Computed values

We ran r²SCAN on K2Dy4Cu4Se9 (C2/m) and found that its DOS effective mass m_d* of the conduction band is 1.1 m0, its effective conduction band density of states (300 K) is 3e+19 cm⁻³, its energy separation to the next conduction band is 0.54 eV, its effective mass (holes) is 0.75 m0, its valence-band density-of-states effective mass is 0.98 m0 and its effective density of states for holes at T = 300 K is 2.4e+19 cm⁻³. We ran r2SCAN+rVV10 with HSE06 band edges on Fm-3m Rb2S(111) on P3221 SiO2(10-10) and found that its band offset VBM(film) − VBM(substrate) is 4.08 eV and its band offset CBM(film) − CBM(substrate) is -0.827 eV. When trigonal ordered Mg₀.₅Hg₀.₅S (P3m1, No. 156) is calculated with HSE06 + spin-orbit coupling, the relaxation-time-normalized electrical conductivity of the undoped crystal parallel to the a axis at 900 K is 0.00018 ×10¹⁸ per Ω m s and the intrinsic σ/τ along c at 900 K is 0.00012 ×10¹⁸ per Ω m s. We ran HSE06 on tetragonal YPt₃B (P4mm, No. 99) and found that its DOS within ~0.2 eV of E_F is 0.130 states/eV per atom. We ran r2SCAN+U on rhombohedral Mg₂ZnNpO₆ (R3, No. 146) and found that its abs(m_spin) on Np (SOC) is 0.99 μ_B and its net μ_spin (SOC) is 0.95 μB per formula unit. When Im-3m Fe(100) on Fm-3m VN(100) is calculated with r2SCAN+rVV10, the smallest cross-interface atomic separation is 1.90 angstrom and the work function difference (film minus the substrate) is 0.04 eV. We ran r²SCAN on a MgRh contact on GaN(0001) and found that its interface energy is 1.48 J/m2. We ran r2SCAN+U on monoclinic LiFeGe₂O₆ (C2/c, No. 15) and found that its V_zz at the Ge nucleus is -5.23 ×10²¹ V/m², its (V_xx − V_yy)/V_zz at the Ge site is 0.72, its magnitude of the Ge quadrupole coupling constant is 24.8 MHz and its highest pure quadrupole resonance frequency of germanium is 3.95 MHz. We ran r²SCAN on monoclinic FeAu₂InO₆ (C2/c, No. 15) and found that its antiferromagnetic-to-paramagnetic transition temperature is 154 K and its magnon velocity (minimum) is 7.9 km/s. When orthorhombic ZnSn₂O₅ (Cmcm, No. 63) is calculated with r²SCAN, the electron effective mass m* is 0.26 m0. We ran r²SCAN on tetragonal Y₅ZnIn₄ (P4/mmm, No. 123) and found that its number of electrons in occupied 5p states per In atom is 2.3 and its DOS-weighted average of E − E_F over occupied In 5p states is -2.18 eV. When triclinic C₁₃H₁₈N₄O₂S (P1̄, No. 2) is calculated with r2SCAN+rVV10, the formation energy relative to the convex hull is 223 meV atom⁻¹, the cohesive energy is 4.61 eV per atom and the mass density is 1.36 g/cm^3.